Compound & Space group & Functional & Constant-volume heat capacity at 50 K [J/(mol K)] & Constant-volume heat capacity at 100 K [J/(mol K)] & Constant-volume heat capacity at 200 K [J/(mol K)] & Constant-volume heat capacity at 298 K [J/(mol K)] & Constant-volume heat capacity at 600 K [J/(mol K)] & Constant-volume heat capacity at 1000 K [J/(mol K)] \\
\hline
Ni₂Ge₃O₈ & C2/m & r2SCAN+U & 20 & 74 & 172 & 231 & 295 & 313 \\
MgGa2Te4 & I-4 & r2SCAN+rVV10 & 73.5 & 123.9 & 158.2 & 166.6 & 172.9 & 173.6 \\